{"formula": "NbPt2", "sg": "P6/mmm", "case": "at 12 GPa", "xc": "PBEsol+DMFT", "largest paramagnetic-state d-shell local moment at long times [μB]": 0.130, "instantaneous d-shell moment (maximum over sites) [μB]": 1.731, "m*/m_band": 1.047}
{"formula": "barium cadmium chloride BaCd2Cl6", "sg": "P-31m", "xc": "r²SCAN", "net magnetic moment μ [μB per atom]": 0.0}